Calculated properties

ordered In0.125Ga0.875N (space group No. 8) | r2SCAN | mean static relative permittivity ε_s 10.3 | mean polar optical phonon energy 88 meV | average phonon energy ⟨ħω⟩ 51 meV